Calculated properties

| formula | space group | theory | maximum spin moment within an atomic sphere [μB] |
|---|---|---|---|
| YbIr2 | Fd-3m | r²SCAN | 0.43 |
| Sc3Y5 | Cmmm, No. 65 | r²SCAN | 0.75 |